formula	space group	functional	remark	result
Ba6Sc2Al4O15	P2/c	DFT-r2SCAN	-	hole effective mass m_h* at 8° from the (001) normal 2.4 m₀; hole effective mass at 8° from the a axis 2.6 m₀; b-axis hole effective mass 12 m₀
Be2F6KNa	C2/c, No. 15	DFT-r2SCAN	-	Bader volume averaged over K sites 18.2 Å³; Bader volume averaged over Na sites 8.0 Å³; Bader volume averaged over Be sites 1.3 Å³; Bader volume averaged over F sites 15.6 Å³
Y2HgTe	Cmcm	r2SCAN+rVV10	-	shear modulus G 36 GPa; elastic modulus 91 GPa
Al2B2N5Sc	Imm2, No. 44	SCAN	doubtful: it includes the strain energy of another functional's geometry	formation energy from the elements -1.21 eV/atom